{"compound": "AgMg₂Ru", "space_group": "P4/mmm, tetragonal", "method": "rMS-RPBEl", "remark": "doubtful: it includes the strain energy of another functional's geometry", "energy of formation [eV/atom]": -0.03}
{"compound": "AuTe₆V₂", "space_group": "C2/m, monoclinic", "method": "r2SCAN+rVV10", "mean Bader charge (Au) [e]": -0.24, "mean Bader charge (V) [e]": 1.12, "mean Bader charge (Te) [e]": -0.33}
{"compound": "CdI2-type NiO₂", "system": "uniaxial ε_[11̄00] = +1.6%, ε⊥ = 0", "method": "PBEsol0", "calculated smallest direct gap [eV]": 3.541}
{"compound": "NiSi₀.₅Ge₀.₅(101̄)/Si₀.₅Ge₀.₅(111) interface with W substituted for Ni", "system": "0.94×10¹⁴ atoms/cm²", "method": "r²SCAN", "remark": "a nearly equal site gives another shift; an idealized interface; this method failed its lab check", "segregation energy (from the interior of NiSi0.5Ge0.5) [eV]": -0.70, "shift of the electron barrier (doped less clean) [eV]": 0.09}